DFT results

Compound, Space group, Method, Volume [Å³/atom]
RuPtCuAl6, No. 99, PBEsol, 16.8